Computed values

hexagonal BaCdOPo (#186) / TASK / effective mass of electrons: 0.18 m0